Simulation summary

LiBa2TcN4 in No. 11; DFT (r2SCAN); E_form: -0.9 eV per atom